First-principles data

Compound & Space group & System & Method & Remark & Result & experimental value \\
\hline
SrNi2TeO6 & R3 & - & r2SCAN+U & - & phonon entropy at 50 K 12 J/(mol K); phonon entropy at 100 K 48 J/(mol K); phonon entropy at 200 K 129 J/(mol K); phonon entropy at 298 K 199 J/(mol K); phonon entropy at 600 K 350 J/(mol K); phonon entropy at 1000 K 471 J/(mol K) & - \\
non-crystalline Si$_{17.6}$B$_{9.8}$P$_{6.4}$O$_{66.1}$ & - & - & r2SCAN+rVV10 & a learned potential made the glass & phonon entropy S$_{ph}$ (T = 300 K) 1.65 k_B per atom; phonon zero-point energy 112 meV atom⁻¹ & - \\
Co$_7$Ni & I4/mmm, tetragonal & - & PBEsol+DMFT & - & Sommerfeld constant 423.20 mJ/(mol K²) & - \\
Ti$_3$PbC$_2$ & P6$_3$/mmc, hexagonal & - & PBEsol+DMFT at 600 K with a fixed double counting & - & magnetic-ion contribution to the states at the poorer edge of the DMFT gap (0 if there is no gap or a wide band sets it) 0.00 %; electronic heat capacity coefficient by DMFT 5.64 mJ/(mol K²) & - \\
cubic BaNbO$_3$ & - & +2% (110) biaxial strain & PBEsol+DMFT & - & Sommerfeld constant 4.760 mJ/(mol K²) & - \\
zinc silicate phase III (Zn2SiO4) & - & - & r2SCAN+rVV10, quasi-harmonic to first order, at constant pressure, with the electrons' part, if any & - & C$_p$(300 K) from r2SCAN 122.5 J/(mol K) & Zn2SiO4 (willemite, R-3): heat capacity = 121.3 J/(mol K) (298 K) \\
HfNb$_2$Ga$_2$ & P4/mbm, tetragonal & - & r2SCAN & - & energy above the convex hull 21 meV atom⁻¹; atomisation energy per atom 5.46 eV per atom; DOS at the Fermi level 0.61 per eV per atom; unenhanced Sommerfeld coefficient γ 7.15 mJ/(mol K²); ρ$_{calc}$ 9.61 g/cc; formation energy E$_f$ calculated with spin–orbit coupling (SOC) -0.481 eV per atom & - \\
ZnAl2Te2Se2 & P1 & - & r2SCAN+rVV10 & - & phonon entropy at 50 K 35.7 J/(mol K); phonon entropy at 100 K 93.1 J/(mol K); phonon entropy at 200 K 183.4 J/(mol K); phonon entropy at 298 K 245.0 J/(mol K); phonon entropy at 600 K 361.9 J/(mol K); phonon entropy at 1000 K 450.1 J/(mol K) & - \\
perovskite-type rubidium niobate (RbNbO3) & Amm2, orthorhombic & - & r2SCAN & - & isochoric molar heat capacity at 50 K 16.5 J/(mol K); isochoric molar heat capacity at 100 K 46.0 J/(mol K); isochoric molar heat capacity at 200 K 82.5 J/(mol K); isochoric molar heat capacity at 298 K 99.5 J/(mol K); isochoric molar heat capacity at 600 K 117.0 J/(mol K); isochoric molar heat capacity at 1000 K 121.5 J/(mol K) & - \\
AgBiOSe & P4/nmm, tetragonal & - & r2SCAN & - & isochoric molar heat capacity at 50 K 43.2 J/(mol K); isochoric molar heat capacity at 100 K 68.0 J/(mol K); isochoric molar heat capacity at 200 K 86.8 J/(mol K); isochoric molar heat capacity at 298 K 93.2 J/(mol K); isochoric molar heat capacity at 600 K 98.0 J/(mol K); isochoric molar heat capacity at 1000 K 99.2 J/(mol K) & - \\
CaNiCu$_2$ & R3m, rhombohedral & - & r2SCAN & - & energy above the convex hull 54 meV atom⁻¹; atomisation energy per atom 3.69 eV per atom; DOS at the Fermi level 0.44 per eV per atom; unenhanced Sommerfeld coefficient γ 4.16 mJ/(mol K²); ρ$_{calc}$ 5.38 g/cc & - \\
NdCoSi$_3$ & I4mm, tetragonal & - & r2SCAN & - & energy above the convex hull 0.0 meV atom⁻¹; DOS at the Fermi level 0.34 per eV per atom; unenhanced Sommerfeld coefficient γ 4.00 mJ/(mol K²); ρ$_{calc}$ 5.88 g/cc & - \\
SrAg$_5$Ga$_2$ & Immm, orthorhombic & - & r2SCAN & - & energy above the convex hull 71 meV atom⁻¹; atomisation energy per atom 2.88 eV per atom; DOS at the Fermi level 0.39 per eV per atom; unenhanced Sommerfeld coefficient γ 7.44 mJ/(mol K²); ρ$_{calc}$ 7.80 g/cc & - \\
LaRh$_2$Si$_2$ & I4/mmm, tetragonal & - & r2SCAN & - & phonon entropy at 50 K 10.5 J/(mol K); phonon entropy at 100 K 42.0 J/(mol K); phonon entropy at 200 K 100.5 J/(mol K); phonon entropy at 298 K 143.5 J/(mol K); phonon entropy at 600 K 226.0 J/(mol K); phonon entropy at 1000 K 288.5 J/(mol K) & - \\
Sc3SbTe2 & R-3m & - & r2SCAN+rVV10, quasi-harmonic to first order, at constant pressure, with the electrons' part, if any & - & C$_p$(300 K) from r2SCAN 147.6 J/(mol K) & - \\
HfZr2Zn3 & P4/mmm & - & r2SCAN & - & energy above the convex hull 10 meV atom⁻¹; atomisation energy per atom 3.99 eV per atom; DOS at the Fermi level 0.16 per eV per atom; unenhanced Sommerfeld coefficient γ 2.28 mJ/(mol K²); ρ$_{calc}$ 8.52 g/cc; formation energy E$_f$ calculated with spin–orbit coupling (SOC) -0.296 eV per atom & - \\
TiAgGa & P6$_3$/mmc, hexagonal & - & PBEsol+DMFT & - & Sommerfeld constant 10.854 mJ/(mol K²) & - \\
WV3S4Se2Te2 & P3m1 & on the lattice of WMo3S4Se2Te2 & PBEsol+DMFT & - & Sommerfeld constant 59.93 mJ/(mol K²) & - \\
Hf6PdGa2 & P-62m & - & r2SCAN & - & energy above the convex hull 41 meV atom⁻¹; atomisation energy per atom 5.77 eV per atom; DOS at the Fermi level 0.73 per eV per atom; unenhanced Sommerfeld coefficient γ 15.48 mJ/(mol K²); ρ$_{calc}$ 12.28 g/cc; formation energy E$_f$ calculated with spin–orbit coupling (SOC) -0.443 eV per atom & - \\
Mg$_3$Ni & Pnma, orthorhombic & - & r2SCAN & - & energy above the convex hull 38 meV atom⁻¹; atomisation energy per atom 2.50 eV per atom; DOS at the Fermi level 0.47 per eV per atom; unenhanced Sommerfeld coefficient γ 4.40 mJ/(mol K²); ρ$_{calc}$ 2.97 g/cc & - \\
Cr$_2$NiRh$_2$ & C2/m, monoclinic & - & r2SCAN & - & energy above the convex hull 87 meV atom⁻¹; atomisation energy per atom 4.53 eV per atom; DOS at the Fermi level 0.66 per eV per atom; unenhanced Sommerfeld coefficient γ 7.75 mJ/(mol K²); ρ$_{calc}$ 9.47 g/cc & - \\
LiIrGa2 & Fm-3m & - & PET-OMAD-S (machine-learned potential) & - & min. optical phonon freq. at Γ (imag. as negative) 144.9 cm⁻¹; linear CTE α$_{avg}$ (300 K) 13.86 ppm/K; macroscopic Grüneisen parameter at 300 K 1.901; C$_p$ at 300 K 93.56 J/(mol K); 298.15 K entropy 131.12 J/(mol K) & - \\
vanadium monoxide (VO) & P4/nmm, tetragonal & +0.75% shear deformation between [100] and [001] & PBEsol+DMFT & - & Sommerfeld constant 5.798 mJ/(mol K²) & - \\
non-crystalline SiC:H (9 at.% Si, 54 at.% C and 37 at.% H, mass density 2.378 g cm⁻³) & - & - & r2SCAN+rVV10 & a learned potential made the glass; the glass is under strong stress & phonon entropy S$_{ph}$ (T = 300 K) 0.645 k_B per atom; phonon zero-point energy 212 meV atom⁻¹ & - \\